Computed values

HSE06 + spin-orbit coupling run on AgCuHgSnS4 (No. 82) finished: undoped Seebeck coefficient at 600 K = -415 μV/K, undoped Seebeck coefficient at 900 K = -259 μV/K
HSE06 + spin-orbit coupling run on Ag2HgSnTe2S2 (No. 5) finished: undoped Seebeck coefficient along the best-conducting direction at 300 K = -474 μV/K, undoped Seebeck coefficient along the best-conducting direction at 600 K = -333 μV/K, undoped Seebeck coefficient along the best-conducting direction at 900 K = -233 μV/K, intrinsic S at T = 300 K along the principal axis with the second-largest σ = -677 μV/K, intrinsic S at T = 600 K along the principal axis with the second-largest σ = -366 μV/K, intrinsic S at T = 900 K along the principal axis with the second-largest σ = -256 μV/K
HSE06 + spin-orbit coupling run on CrB-type niobium monoboride finished: undoped Seebeck coefficient at 300 K = -11 μV/K, undoped Seebeck coefficient at 600 K = -21 μV/K, undoped Seebeck coefficient at 900 K = -29 μV/K
r2SCAN + spin-orbit coupling run on LiSi (I41/a) (remark: The undoped crystal's own electrons and holes change the coefficient by 10 μV/K or more up to 10¹⁹ per cm³ at 300 K, up to 10²⁰ at 600 K and up to 10²⁰ at 900 K, and the second set's often at heavier doping and lower temperature too. Those values, of which some even have their sign reversed, hang on the gap, and on giving electrons and holes the same relaxation time. r2SCAN usually makes a gap too narrow. HSE06 gives these bands a gap of 0.23 eV) finished: intrinsic Seebeck coefficient along the a axis at 300 K = -85 μV/K, intrinsic Seebeck coefficient along the a axis at 600 K = -59 μV/K, intrinsic Seebeck coefficient along the a axis at 900 K = -41 μV/K, Seebeck coefficient along c at zero doping and T = 300 K = 8 μV/K, Seebeck coefficient along c at zero doping and T = 600 K = 13 μV/K, Seebeck coefficient along c at zero doping and T = 900 K = 8 μV/K